DFT results

| Crystal | Space group | System | Method | LDA decomposition energy (compound minus competing-phase mixture) [meV/atom] |
|---|---|---|---|---|
| Y3ThGe3 | R3c | compare: mixture | LDA against the same mixture relaxed again | 37 |